At the LDA level, Sn₄PdRhBa₂ in Amm2 (remark: doubtful: it includes the strain energy of another functional's geometry) shows a ΔH_f of -0.72 eV per atom.
At the r2SCAN level, MnAuZn2 in F-43m shows a ΔH_f of -0.18 eV per atom.